Simulation summary

crystal & space group & theory & result \\
\hline
Li2O & Fm-3m & r2SCAN & unit cell volume 95.64 Å³; number of atoms in the cell 12; volume per atom 7.970 Å³ \\
zinc-blende CdTe & F-43m & r2SCAN & unit cell volume (Z = 4) 282.0 Å³ \\
EuRhTl$_2$Si$_2$ & Imma & PBE+U & unit cell volume 588.5 Å³; number of formula units Z 4 \\
GdBiSb$_4$ & P2$_1$/m & r2SCAN & unit cell volume (Z = 2) 374.9 Å³ \\
InAl$_2$P$_2$As & P3m1 & PBEsol & unit cell volume (Z = 1) 136.9 Å³ \\
MgYCu2 & P63/mmc & PBEsol & unit cell volume (Z = 2) 144.7 Å³; volume per atom 18.09 Å³ \\
CoSb2 & P21212 & r2SCAN & unit cell volume (Z = 4) 241.2 Å³ \\
SnGe$_3$S$_2$Se$_6$ & Pm & HSE06+D3(BJ) & unit cell volume 260.2 Å³; number of formula units Z 1 \\
ThNiAl & P$\bar{6}$2m & r2SCAN & unit cell volume (9 atoms) 174.0 Å³; volume per atom 19.33 Å³ \\
La$_2$LiCuZn$_4$ & Amm2 & vdW-DF2 & unit cell volume 355.6 Å³; number of formula units Z 2 \\
chalcopyrite AGS & - & PET-OMAD-S+D3(BJ) (machine-learned potential) & unit cell volume (Z = 4) 325.0 Å³ \\
δ-lithium metaaluminate & - & r2SCAN & unit cell volume 124.2 Å³; number of formula units Z 4 \\
Rb$_2$CsRuF$_6$ & Fm$\bar{3}$m & r2SCAN & unit cell volume (Z = 4) 845.5 Å³ \\
Sc$_6$Cu$_5$Zn & Cmmm & r2SCAN & unit cell volume 412.9 Å³; number of atoms in the cell 24; volume per atom 17.20 Å³ \\
WHfS$_4$ & Imma & PET-OMAD-S (machine-learned potential) & unit cell volume (Z = 4) 454.4 Å³; volume per atom 18.93 Å³ \\
Y$_2$Cu$_2$Ge & C2/m & PET-OMAD-S (machine-learned potential) & unit cell volume 188.7 Å³; number of atoms in the cell 10 \\
TaNb$_2$O$_5$ & P$\bar{1}$ & r2SCAN & unit cell volume 1047 Å³; number of atoms in the cell 80; volume per atom 13.09 Å³ \\
Lu$_2$Ir$_3$Si$_5$ & Ibam & r2SCAN & unit cell volume 645.2 Å³; number of formula units Z 4 \\
LaTaN$_3$ & C2/m & r2SCAN & unit cell volume (20 atoms) 296.6 Å³; volume per atom 14.83 Å³ \\
AgCaSbO4 & I-4 & r2SCAN & unit cell volume (14 atoms) 271.1 Å³ \\
Ca$_3$RuO$_6$ & R$\bar{3}$ & r2SCAN & unit cell volume (hexagonal axes) 819.0 Å³; number of formula units Z 6; volume per atom 13.65 Å³ \\
cubic niobium stannide & - & BEEF-vdW & unit cell volume 151.0 Å³; number of atoms in the cell 8 \\
Li$_2$BaPb & Fm$\bar{3}$m & r2SCAN & unit cell volume 424.2 Å³; number of atoms in the cell 16 \\
PbZn$_{15}$Ta$_8$N$_{24}$ & P1 & r2SCANh & unit cell volume 618.7 Å³; number of atoms in the cell 48; volume per atom 12.89 Å³ \\